Computed values

Y4Ir3Pd (No. 123) by PET-OMat-S (machine-learned potential) => lowest optical phonon at the zone centre (negative if imaginary) 70.69 cm⁻¹